Crystal  Theory  Cell volume V [Å³]  Number of atoms in the cell
CaBe2Ge2-type Ni₂ThP₂  r²SCAN  151.1  10